First-principles data

r2SCAN predicts that the Mössbauer hyperfine parameters of 237Np in Na3Ca2NpS6 [C2/m, No. 12] has an isomer shift against NpAl2 (Np) of -20 mm/s.